Calculated properties

Y6GeSi2Te3 (#12) was studied in r2SCAN+rVV10, where its theoretical band gap with spin-orbit coupling equals 0.00 eV.
cubic CaS (100) covered by TiSi2 (010) (Cmcm) was studied in r2SCAN+rVV10 (remark: this method failed a lab check: work of separation), where its work of separation equals 0.875 J/m².